First-principles data

KBaBi [Pnma, No. 62] was studied in a learned potential, quasi-harmonic to first order, at constant pressure, on a structure that the potential relaxed and DFT didn't, where its constant-pressure heat capacity at room temperature from a machine-learning potential equals 75.9 J/(mol K).
Within a learned potential, quasi-harmonic to first order, at constant pressure, on a structure that the potential relaxed and DFT didn't, CaAgSb [P6₃mc, No. 186] is found to have a constant-pressure heat capacity at room temperature from a machine-learning potential of 75.0 J/(mol K).
Within a learned potential, quasi-harmonic to first order, at constant pressure, on a structure that the potential relaxed and DFT didn't, NaZr3N4 [Pm-3m] is found to have a constant-pressure heat capacity at room temperature from a machine-learning potential of 156.8 J/(mol K).
Within a learned potential, quasi-harmonic to first order, at constant pressure, on a structure that the potential relaxed and DFT didn't, Zr₅Hg₃Cd [I4mm, No. 107] is found to have a constant-pressure heat capacity at room temperature from a machine-learning potential of 221.4 J/(mol K).
Within a learned potential, quasi-harmonic to first order, at constant pressure, on a structure that the potential relaxed and DFT didn't, NaBa₂LuSi₂O₈ [C2/c, No. 15] is found to have a constant-pressure heat capacity at room temperature from a machine-learning potential of 265 J/(mol K).
VNiP [P6̄2m, No. 189] was studied in a learned potential, quasi-harmonic to first order, at constant pressure, on a structure that the potential relaxed and DFT didn't, where its constant-pressure heat capacity at room temperature from a machine-learning potential equals 66.0 J/(mol K).
Mg₄Rh₆AlP₆ [Im3̄m, No. 229] was studied in a learned potential, quasi-harmonic to first order, at constant pressure, on a structure that the potential relaxed and DFT didn't, where its constant-pressure heat capacity at room temperature from a machine-learning potential equals 384 J/(mol K).
Within a learned potential, quasi-harmonic to first order, at constant pressure, on a structure that the potential relaxed and DFT didn't, BaOs4Sb12 [Im-3] is found to have a constant-pressure heat capacity at room temperature from a machine-learning potential of 413 J/(mol K).
Within a learned potential, quasi-harmonic to first order, at constant pressure, on a structure that the potential relaxed and DFT didn't, Ca₃Au₄Zn₂Ga₅ [Immm, No. 71] is found to have a constant-pressure heat capacity at room temperature from a machine-learning potential of 346 J/(mol K).
huebnerite manganese tungstate (MnWO4) was studied in a learned potential, quasi-harmonic to first order, at constant pressure, on a structure that the potential relaxed and DFT didn't, where its constant-pressure heat capacity at room temperature from a machine-learning potential equals 112.8 J/(mol K). Experiment gives it a heat capacity of 124.3 J/(mol K) (298 K).
Cu₂As [Fm3̄m, No. 225] was studied in a learned potential, quasi-harmonic to first order, at constant pressure, on a structure that the potential relaxed and DFT didn't, where its constant-pressure heat capacity at room temperature from a machine-learning potential equals 73.8 J/(mol K).
Within a learned potential, quasi-harmonic to first order, at constant pressure, on a structure that the potential relaxed and DFT didn't, Zr₄NbZn₃ [Im3̄m, No. 229] is found to have a constant-pressure heat capacity at room temperature from a machine-learning potential of 193.6 J/(mol K).
Zr₃Sn [Cmcm, No. 63] was studied in a learned potential, quasi-harmonic to first order, at constant pressure, on a structure that the potential relaxed and DFT didn't, where its constant-pressure heat capacity at room temperature from a machine-learning potential equals 96.8 J/(mol K).
La₃Au₃Sb₄ [I4̄3d, No. 220] was studied in a learned potential, quasi-harmonic to first order, at constant pressure, on a structure that the potential relaxed and DFT didn't, where its constant-pressure heat capacity at room temperature from a machine-learning potential equals 248 J/(mol K).
Within PET-OMAD, quasi-harmonic to first order, at constant pressure (on a structure that the potential relaxed and DFT didn't), Na₂CdSnSe₄ [P2/m, No. 10] is found to have a constant-pressure heat capacity at room temperature from a machine-learning potential of 199.2 J/(mol K).
Cu₅Te₂Br [P2₁2₁2₁, No. 19] was studied in a learned potential, quasi-harmonic to first order, at constant pressure, on a structure that the potential relaxed and DFT didn't, where its constant-pressure heat capacity at room temperature from a machine-learning potential equals 198.4 J/(mol K).
Within PET-OMAD, quasi-harmonic to first order, at constant pressure (on a structure that the potential relaxed and DFT didn't), Ba₈PbGe₃ [Pm, No. 6] is found to have a constant-pressure heat capacity at room temperature from a machine-learning potential of 301 J/(mol K).
Within a learned potential, quasi-harmonic to first order, at constant pressure, on a structure that the potential relaxed and DFT didn't, BaLa₂O₄ [Fd3̄m, No. 227] is found to have a constant-pressure heat capacity at room temperature from a machine-learning potential of 154.0 J/(mol K).
D022 titanium trialuminide (TiAl3) was studied in a learned potential, quasi-harmonic to first order, at constant pressure, on a structure that the potential relaxed and DFT didn't, where its constant-pressure heat capacity at room temperature from a machine-learning potential equals 89.2 J/(mol K). Experiment gives TiAl3 (I4/mmm) a heat capacity of 98.38 J/(mol K) (298 K).
Within a learned potential, quasi-harmonic to first order, at constant pressure, on a structure that the potential relaxed and DFT didn't, LuYSnC [P6₃mc, No. 186] is found to have a constant-pressure heat capacity at room temperature from a machine-learning potential of 90.8 J/(mol K).
NbSiAs [P4/nmm, No. 129] was studied in PET-OMAD, quasi-harmonic to first order, at constant pressure (on a structure that the potential relaxed and DFT didn't), where its constant-pressure heat capacity at room temperature from a machine-learning potential equals 68.1 J/(mol K).
Th₂IrGe₂ [C2/m, No. 12] was studied in PET-MAD, quasi-harmonic to first order, at constant pressure (on a structure that the potential relaxed and DFT didn't), where its constant-pressure heat capacity at room temperature from a machine-learning potential equals 122.5 J/(mol K).
Mo₂GaB₂ [Cmmm, No. 65] was studied in a learned potential, quasi-harmonic to first order, at constant pressure, on a structure that the potential relaxed and DFT didn't, where its constant-pressure heat capacity at room temperature from a machine-learning potential equals 98.5 J/(mol K).
MgSn₂F₆ [C2/c, No. 15] was studied in a learned potential, quasi-harmonic to first order, at constant pressure, on a structure that the potential relaxed and DFT didn't, where its constant-pressure heat capacity at room temperature from a machine-learning potential equals 196.2 J/(mol K).